Simulation summary

| crystal | symmetry | system | functional | free-carrier plasma energy [eV] |
|---|---|---|---|---|
| Hg<sub>8</sub>In | C2/m | - | r²SCAN, from the optical spectrum | 6.75 |
| HgSeSn | Cmme | - | r²SCAN+rVV10, from the optical spectrum | 3.43 |
| β-Sn | I41/amd | - | r²SCAN, from the optical spectrum | 9.06 |
| CoFe<sub>6</sub> | R-3m | - | r²SCAN, from the optical spectrum | 5.85 |
| AlHf<sub>4</sub>S<sub>8</sub> | F-43m | - | r²SCAN+rVV10, from the optical spectrum | 2.30 |
| BaCu9Ge4 | I4/mcm | - | r²SCAN, from the optical spectrum | 3.27 |
| C<sub>2</sub>Cl<sub>2</sub>Zr<sub>3</sub> | R-3m | - | r²SCAN, from the optical spectrum | 3.54 |
| Bi<sub>2</sub>LaMg<sub>2</sub> | P-3m1 | wavelength: 633, thickness: 10 | PBEsol, from the optical spectrum | 3.23 |